compound; symmetry; case; theory; result; observed
Zr3PtRh2Zn3; P-62m; -; PBEsol+DMFT; γel 16.047 mJ/(mol K²); -
BeO; P42/mnm; -; DFT (r2SCAN); "vib. entropy (50 K) 0.2 J/(mol K); vib. entropy (100 K) 1.0 J/(mol K); vib. entropy (200 K) 6.4 J/(mol K); vib. entropy (298 K) 14.4 J/(mol K); vib. entropy (600 K) 38.2 J/(mol K); vib. entropy (1000 K) 60.8 J/(mol K)"; BeO (P63mc): standard entropy 14.14 J/(mol K) (298.15 K)
Rh3Cu2Sb; P-3m1; -; DFT (r2SCAN); "E above hull 0.0 meV atom⁻¹; cohesive energy 4.65 eV atom⁻¹; total DOS at the Fermi energy 0.66 per eV per atom; Sommerfeld constant without mass enhancement 9.36 mJ/(mol K²); D_calc 11.02 g/cm3; ΔEf with SOC -0.207 eV atom⁻¹"; -
LaPdIrO6; P-31c; -; DFT (r2SCAN); "vib. entropy (50 K) 19.8 J/(mol K); vib. entropy (100 K) 56.7 J/(mol K); vib. entropy (200 K) 129.6 J/(mol K); vib. entropy (298 K) 192.6 J/(mol K); vib. entropy (600 K) 328.5 J/(mol K); vib. entropy (1000 K) 438.3 J/(mol K)"; -
Cs2AgF4; Cmce; -; DFT (r2SCAN); "vib. entropy (50 K) 46.9 J/(mol K); vib. entropy (100 K) 113.4 J/(mol K); vib. entropy (200 K) 208.6 J/(mol K); vib. entropy (298 K) 271.6 J/(mol K); vib. entropy (600 K) 389.2 J/(mol K); vib. entropy (1000 K) 477.4 J/(mol K)"; -
Pd8BiSb2; P-1; -; DFT (r2SCAN); "E above hull 11 meV atom⁻¹; cohesive energy 4.03 eV atom⁻¹; total DOS at the Fermi energy 0.29 per eV per atom; Sommerfeld constant without mass enhancement 7.5 mJ/(mol K²); D_calc 11.33 g/cm3; ΔEf with SOC -0.350 eV atom⁻¹"; -
Fe2Mn; C2/m; -1.5% uniaxial strain along [010]; PBEsol+DMFT; γel 24.378 mJ/(mol K²); -
Rh7Au2; P-31m; -; PBEsol+DMFT; γel 49.428 mJ/(mol K²); -